GaInZnSe4 (I-4) by DFT-LDA => elastic constant C33 62.46 GPa, elastic constant C44 29.92 GPa, highest zone-centre vibration of the computed cell 259.6 cm⁻¹, energy of mixing from ZnIn2Se4 and ZnGa2Se4 in the I-4 structure 0.969 meV/atom, Poisson's ratio (Hill average) 0.273, longitudinal speed of sound in a polycrystal 3.711 km/s
Al2Hf6CN (C2/m), neutral vacancy on the hafnium sublattice (next to 1 C and 1 N), supercell size: 30 atoms, reference: pure elements by MACE-MPA-0 (machine-learned potential) => defect formation energy 3.42 eV
BaSeS (P-1) by r2SCAN+rVV10 => volume 31.1 Å³ per atom
AlGaInN3 (010) (Cm), d_slab = 9.7 Å by DFT (PBEsol) => surface energy 1.82 J/m²
Pb2AuCuHo2 (P3m1) by r2SCAN meta-GGA => density 11.97 g/cm³, states at Fermi level 0.123 per eV per atom
cesium hexafluoroosmate(IV) (P-3m1) by r2SCAN+rVV10 => density 5.83 g/cm³, energy above competing phases -28 meV/atom, cohesive energy 4.29 eV/atom
MoWTaP3 (P3m1) by PET-OMat-S (machine-learned potential) => bulk modulus 212 GPa
Li3Sc2V2C (R-3m) by DFT (PBEsol) => calculated band gap 0.00 eV
Mg2SrRaS4 (Cm) by r2SCAN+rVV10 => density 3.99 g/cm³, cohesive energy 4.43 eV/atom
IrCu5Al6 (Pmmm) by DFT (PBEsol) => density of states within about 0.4 eV of the Fermi level 0.237 states/eV per atom
TiAgCuAl (P4mm) by DFT (PBEsol) => lowest optical phonon at the zone centre (negative if imaginary) 118.8 cm⁻¹, resistivity from phonons at 300 K (in the basal plane) 16.75 μΩ cm, resistivity from phonons at 300 K (along c) 25.57 μΩ cm, electrons' mean free path at 300 K 6.099 nm
Pt3Sb (I4/mmm) by r2SCAN meta-GGA => density 17.46 g/cm³, cohesive energy 5.08 eV/atom, states at Fermi level 0.13 per eV per atom
K2O7Cl (Pmn21) by r2SCAN meta-GGA => density 2.14 g/cm³, energy above competing phases 57 meV/atom, cohesive energy 2.98 eV/atom
AcCs3Cl6 (R-3c) by DFT (PBE) => energy of formation -2.24 eV per atom
NbTiCN (Pmm2) by DFT (PBEsol) => lowest optical phonon at the zone centre (negative if imaginary) 134.5 cm⁻¹
GdTeS (Cmce) by DFT (PBE) => largest atomic moment 6.87 μB, magnetisation 0.00 T, lead of parallel spins over the best other order -4 meV per magnetic atom